DFT results

| compound | symmetry | functional | unit-cell volume [Å³] | number of atoms in the cell | volume per atom [Å³] |
|---|---|---|---|---|---|
| Zn6ZrO8 | Fm-3m | r2SCAN+D3(BJ) | 635.2 | 60 | 10.59 |